Simulation summary

Compound, Space group, System, Method, Remark, Result
MgHfTiO5, No. 36, (001) in-plane biaxial strain of +1.6%, DFT (PBEsol), -, "hole mass (harmonic mean over directions) 1.006 m_e; energy relative to the unstrained cell 6.455 meV/atom; mean in-plane stress, positive in tension 5.456 GPa"
C16H11ClO, No. 1, (001) in-plane biaxial strain of +0.5%, r2SCAN+D3(BJ)-ATM, -, hole mass (harmonic mean over directions) 2.780 m_e
Ba2SrZn3O6, C2, -, r2SCAN meta-GGA, -, hole mass (harmonic mean over directions) 2.250 m_e; highest zone-centre vibration of the computed cell 640.2 cm⁻¹; energy of mixing from BaZnO2 and SrZnO2 in the P3121 structure 1.794 meV/atom
Tl2SnF6, Fm-3m, -, DFT (PBEsol), doubtful, hole mass (harmonic mean over directions) 1.343 m_e
RbAgTe, P4/nmm, -, BEEF-vdW, doubtful, hole mass (harmonic mean over directions) 0.393 m_e
C3BrN, No. 11, P = 2 GPa, PBEsol+D3, doubtful, hole mass (harmonic mean over directions) 0.972 m_e
BeCdSSe, No. 25, -, r2SCAN meta-GGA, -, hole mass (harmonic mean over directions) 0.403 m_e; shear modulus (Hill average) 29.58 GPa; Young's modulus (Hill average) 77.78 GPa; Poisson's ratio (Hill average) 0.315; longitudinal speed of sound in a polycrystal 4.868 km/s
Na2HOBr, No. 11, -, r2SCAN meta-GGA, doubtful, hole mass (harmonic mean over directions) 0.984 m_e